Compound, Symmetry, Case, Method, Remark, Result, experiment
wurtzite cadmium selenide(10-10) surface, -, 14.9 Å thick layer, r²SCAN, -, surface electron affinity (EA) 4.52 eV, "CdSe (wurtzite, P63mc): surface electron affinity = 4.95 eV (300 K)"
HMnCl3, -, sheet, r2SCAN+rVV10, -, electron affinity (EA) 3.57 eV, -
platinum(IV) sulfide, -, "neutral platinum on the sulfur site in a sheet, 36-atom supercell", mBEEF, doubtful, electron affinity (EA) 4.56 eV, -
SrLiP3O9(010) surface, #2, "outermost layer O, subsurface O, O and P, from the bulk band edges", r²SCAN, -, surface electron affinity (EA) 2.20 eV, -
MnMgGe2O6(001) surface, #15, "outermost layer 2 O, subsurface O, from the bulk band edges", HSE06, -, surface electron affinity (EA) 3.86 eV, -
FeSiO3, C2/c, "(010) surface, ending in FeO2 over Fe, from the bulk band edges", r2SCAN+U, -, surface electron affinity (EA) 2.76 eV, -
Sn2RbBr5(001) surface, #140, "outermost layer half a plane of Rb, subsurface 2 Br, from the bulk band edges", r2SCAN+rVV10, -, surface electron affinity (EA) 2.51 eV, -
titanium(IV) oxysulfate(021) surface, #15, "outermost layer O (out of TiO), subsurface half a plane of O, S (out of O2S), 2 O, O, Ti, O, half a plane of O and S, from the bulk band edges", HSE06, -, surface electron affinity (EA) 6.84 eV, -
Ga3AlP4, I-42m, "(102) surface, ending in Ga3AlP4 over Ga3AlP4, from the bulk band edges", HSE06, -, surface electron affinity (EA) 3.60 eV, -
ordered CuIn0.5Al0.5S2(101) surface, #82, "outermost layer Cu, subsurface S, from the bulk band edges", r²SCAN, -, surface electron affinity (EA) 4.22 eV, -
AlAgSeS(110) surface, #9, "outermost layer S, subsurface Al, from the bulk band edges", HSE06, -, surface electron affinity (EA) 4.00 eV, -
BeCdSn2P4, I-4, "(001) surface, ending in half a plane of P over CdSn, from the bulk band edges", HSE06, -, surface electron affinity (EA) 4.01 eV, -
Cs3Cr2Br9, P63/mmc, "(0001) surface, ending in Cs over 3 Br, from the bulk band edges", HSE06, -, surface electron affinity (EA) 3.85 eV, -
scheelite-type potassium pertechnetate(110) surface, #88, "outermost layer O, subsurface O, from the bulk band edges", r²SCAN, -, surface electron affinity (EA) 4.27 eV, -
barium gadolinium niobate double perovskite(110) surface, #87, "outermost layer O, subsurface 2 Ba, from the bulk band edges", HSE06, -, surface electron affinity (EA) 0.30 eV, -
PrRbTe4(100) surface, #125, "outermost layer 2 Te, subsurface RbPr, from the bulk band edges", r2SCAN+rVV10, 4f levels left out, surface electron affinity (EA) 3.73 eV, -
chromous chloride(110) surface, #58, "outermost layer Cl, subsurface Cl and 2 Cr, from the bulk band edges", r2SCAN+U, -, surface electron affinity (EA) 4.44 eV, -
CrScY2S6(111) surface, #14, "outermost layer S, subsurface 3 S, from the bulk band edges", HSE06, -, surface electron affinity (EA) 4.52 eV, -
M-Nb2O5, I4/mmm, "(110) surface, ending in 4 O over 3 O, from the bulk band edges", HSE06, -, surface electron affinity (EA) 4.20 eV, Nb2O5 (phase not stated): surface electron affinity = 4.25 eV
tetragonal yttrium orthophosphate(100) surface, -, "outermost layer O, subsurface YPO2, from the bulk band edges", r²SCAN, -, surface electron affinity (EA) 1.35 eV, -
Cs2PoAt6(111) surface, #225, 6.9 Å thick layer, r²SCAN, -, surface electron affinity (EA) 4.08 eV, -
ordered K0.5Na0.5HgBr3(11-20) surface, #148, 10.7 Å thick layer, r²SCAN, -, surface electron affinity (EA) 4.15 eV, -
SnBeAg2S4(001) surface, #121, "outermost layer half a plane of Ag, subsurface 2 S, from the bulk band edges", r²SCAN, -, surface electron affinity (EA) 4.03 eV, -
Cs2ZnCl4, Pnma, "(100) surface, ending in Cl over Cs, from the bulk band edges", r2SCAN+rVV10, -, surface electron affinity (EA) 1.15 eV, -